Calculated properties

r2SCAN predicts that the GaPdMg (1 0 0) surface in I4mm (film thickness 4.9 Å) (remark: doubtful) has a density of states within about 0.2 eV of the Fermi level of 0.442 states/eV per atom.
r2SCAN gives wurtzite BP in P63mc an electron Frohlich coupling of 0.008, an electron polaron binding of 0.86 meV, an electron polaron mass of 0.34 m_e, a hole Frohlich coupling of 0.009, a hole polaron binding of 0.91 meV and a hole polaron mass of 0.42 m_e.
PBEsol predicts that Sn2AuNi3 in P3m1 (remark: doubtful) has an energy relative to the P6/mmm order with 67% unlike pairs of -27.01 meV/atom.
r2SCAN+U predicts that NaMnFe2P3O12 in C2/c has an electron effective mass of 20.00 electron masses.
HSE06 gives Sr2AlH7 in C2/c a volume of 11.9 Å³ per atom.
r2SCAN gives InNb4C2P in P-6m2 a resistivity from phonons at 300 K (in the basal plane) of 24.46 μΩ cm, a resistivity from phonons at 300 K (along c) of 55.73 μΩ cm, an electron-phonon coupling constant λ of 0.593 and an electrons' mean free path at 300 K of 4.940 nm.
r2SCAN+rVV10 predicts that ThRb2Br4Cl2 in C2/m has an electron mass (along b) of 35 m_e.
r2SCAN gives NpAgNa2Se4 in P2/m a site moments (Ag) of -0.18 μB and a site moments (Np) of 3.02 μB.
PBEsol predicts that PtNa2Se2 in Cmc21 has a lowest optical phonon at the zone centre (negative if imaginary) of 21.10 cm⁻¹.
r2SCAN gives RuV3Zr2 in P63/mmc a hydrostatic bulk modulus of 161 GPa.
r2SCAN with HSE06 band edges predicts that Yb replacing Na in sodium metagallate (NaGaO2) in Pna21 (remark: further charges may be stable) has a transition level above valence band (+2/+1) of 2.49 eV and a transition level below conduction band (+2/+1) of 2.17 eV.
r2SCAN+rVV10 predicts that AgTeS in P1 has an elastic constant (C11) of 53.2 GPa, an elastic constant (C12) of 45.4 GPa, an elastic constant (C13) of 35.9 GPa, an elastic constant (C22) of 62.2 GPa, an elastic constant (C23) of 31.3 GPa and an elastic constant (C33) of 51.2 GPa.
r2SCAN+rVV10 gives amorphous Ta84Zr16 oxide (remark: a learned potential made the glass; this method failed its lab check; its conductivities tend to be low) a Allen-Feldman thermal conductivity at 300 K of 0.712 W/(m K) and a thermal diffusivity at 300 K of 0.317 mm²/s.
PBEsol gives chalcopyrite Ga0.5Al0.5As a lowest optical phonon at the zone centre (negative if imaginary) of 79.22 cm⁻¹, a mean lattice thermal conductivity at 300 K of 33.25 W/(m K), a lattice thermal conductivity across the c axis at 300 K of 33.47 W/(m K), a lattice thermal conductivity along the c axis at 300 K of 32.80 W/(m K) and a mean lattice thermal conductivity at 300 K with a single isotope of each element of 33.58 W/(m K). As measured, Ga0.5Al0.5As (alloy, F-43m) has a thermal conductivity of 11 W/(m K) (alloy).
r2SCAN gives SnIn2Au2 in Cmcm a wavelength (dip in reflectance) of 700 nm and a reflectance (dip in reflectance) of 67 %.
PET-OMat-S (machine-learned potential) gives AlNb2Sc in P4/mmm (remark: without LO-TO splitting) a highest zone-center phonon of 329 cm⁻¹.
r2SCAN predicts that HfZr2Rh in P4/mmm has a mean Bader basin volume (Hf) of 23.5 Å³, a mean Bader basin volume (Zr) of 16.8 Å³ and a mean Bader basin volume (Rh) of 23.0 Å³.
HSE06 gives the NiLa2Ba2Te2O12 (0001) surface in R-3 (outermost layer Ba, subsurface 3 O, from the bulk band edges) a surface ionization energy of 5.48 eV.
r2SCAN predicts that Cu2PtY5 in I4/mcm has an electrons per atom (filled shells, Y 4d) of 2.1, a band centre from the Fermi level (filled shells, Y 4d) of -1.71 eV, an electrons per atom (filled shells, Pt 5d) of 9.0, a band centre from the Fermi level (filled shells, Pt 5d) of -3.66 eV, an electrons per atom (filled shells, Cu 3d) of 9.7 and a band centre from the Fermi level (filled shells, Cu 3d) of -3.29 eV.
r2SCAN+rVV10 gives C3H7ClN8 in P-1 a hole mass (at 14° from the normal to the ab plane) of 18 m_e and a hole mass (at 7° from a) of 46 m_e.
rVV10 predicts that a neutral Ga self-interstitial in ordered GaTe0.5Se0.125S0.375 in Pm (32-atom cell, μi = μi(pure element)) (remark: doubtful) has a formation energy of 0.93 eV.
r2SCAN+rVV10 predicts that PbBi6PtI12 in R-3 has a gap slope with pressure of -54.2 meV/GPa, a calculated gap slope with log volume of 0.77 eV, a calculated least direct gap slope with log volume of 0.97 eV and a hydrostatic bulk modulus of 14.2 GPa.
r2SCAN gives KAcMnWO6 in R3 a largest atomic moment of 4.12 μB, a magnetisation of 0.00 T and a lead of parallel spins over the best other order of -20 meV per magnetic atom.
r2SCAN+rVV10 with HSE06 band edges predicts that Mg replacing In in zinc-blende indium monoantimonide has a transition level above valence band (0/-1) of 0.02 eV and a transition level below conduction band (0/-1) of 0.35 eV. Measurements on InSb (F-43m) find a defect level above the valence band of 0.0099 eV (for Mg, acceptor).